crystal; space group; functional; isochoric heat capacity (50 K) [J/(mol K)]; isochoric heat capacity (100 K) [J/(mol K)]; isochoric heat capacity (200 K) [J/(mol K)]; isochoric heat capacity (298 K) [J/(mol K)]; isochoric heat capacity (600 K) [J/(mol K)]; isochoric heat capacity (1000 K) [J/(mol K)]
YInSe2; R-3m; r2SCAN+rVV10; 49.6; 79.6; 93.6; 96.8; 99.2; 99.6
Ba3Al2Sn2; Immm; DFT (r2SCAN); 90.3; 135.8; 161.0; 168.0; 172.9; 174.3
InCrF4; C2/m; r2SCAN+U+rVV10; 34.8; 66.6; 106.2; 125.4; 142.8; 147.0
ZnPdTeO6; P-31c; DFT (r2SCAN); 21.6; 60.3; 123.3; 162.9; 205.2; 216.9